| Crystal | Functional | Remark | Result |
|---|---|---|---|
| Ta (110) grown on AlGa$_3$N$_4$ (010) [wurtzite (11-20)] | r2SCAN+rVV10 | this method failed a lab check: work of separation | work of interfacial separation 3.05 J m⁻² |
| LaCu$_2$ (10$\bar{1}$1) grown on LaRh (010) | r2SCAN+rVV10 | - | work of interfacial separation 1.75 J m⁻²; shortest film–substrate distance 2.54 Å; Φ(LaCu$_2$) − Φ(LaRh) 0.378 eV |
| RuAl (110) grown on Gd$_2$O$_3$ (110) | r2SCAN+rVV10 | this method failed a lab check: work of separation | work of interfacial separation 1.43 J m⁻² |
| NiSi (001) grown on MgF$_2$ (100) | r2SCAN+rVV10 | this method failed a lab check: work of separation | work of interfacial separation 0.54 J m⁻² |
| W$_5$Si$_3$ (101) grown on SnWO$_4$ (010) | r2SCAN+rVV10 | this method failed a lab check: work of separation | work of interfacial separation 1.73 J m⁻² |
| BaCu$_2$S$_2$ (100) grown on tetragonal PbTiO$_3$ (100) | r2SCAN+rVV10 | - | work of interfacial separation 1.27 J m⁻²; shortest film–substrate distance 2.25 Å; interface dipole (ID) -0.150 eV |
| P63/mmc Ru(0001) on Immm Sr2PdO3(001) | r2SCAN+rVV10 | this method failed a lab check: work of separation | work of interfacial separation 0.93 J m⁻² |
| Ti$_5$Si$_4$ (001) grown on MgO (100) | r2SCAN+rVV10 | this method failed a lab check: work of separation | work of interfacial separation 1.32 J m⁻² |
| WSe$_2$ (0001) grown on AlGaAs$_2$ (112) [zincblende (110)] | r2SCAN+rVV10 | - | work of interfacial separation 0.259 J m⁻²; shortest film–substrate distance 3.54 Å; interface dipole (ID) -0.0324 eV |
| AlP (110) grown on Dy$_2$O$_3$ (110) | r2SCAN+rVV10 | - | work of interfacial separation 2.12 J m⁻²; shortest film–substrate distance 1.79 Å; interface dipole (ID) 3.19 eV |
| Pbcn CaB2O4(001) on I-42d CuInSe2(110) | r2SCAN+rVV10 | - | work of interfacial separation 0.364 J m⁻²; shortest film–substrate distance 2.16 Å; interface dipole (ID) -0.752 eV |
| Pnma LaYO3(110) on C2/m MnPS3(001) | r2SCAN+rVV10 | - | work of interfacial separation 0.321 J m⁻²; shortest film–substrate distance 3.26 Å; interface dipole (ID) -0.301 eV |
| TaN (11$\bar{2}$0) [P$\bar{6}$m2] grown on Y$_4$C$_5$ (110) | r2SCAN+rVV10 | - | work of interfacial separation 2.44 J m⁻²; shortest film–substrate distance 2.07 Å; Φ(TaN) − Φ(Y$_4$C$_5$) 1.04 eV |
| TiSe$_2$ (0001) grown on AlInAs$_2$ (100) [zincblende (110)] | r2SCAN+rVV10 | this method failed a lab check: work of separation | work of interfacial separation 0.264 J m⁻² |
| P63/mmc Pr(0001) on Pnma NiSi(011) | r2SCAN+rVV10 | - | work of interfacial separation 3.20 J m⁻²; shortest film–substrate distance 2.81 Å; Φ(Pr) − Φ(NiSi) -1.45 eV |
| FeSe$_2$ (010) grown on ZnSb$_2$O$_6$ (101) | r2SCAN+rVV10 | - | work of interfacial separation 1.07 J m⁻²; shortest film–substrate distance 2.05 Å; interface dipole (ID) -0.797 eV |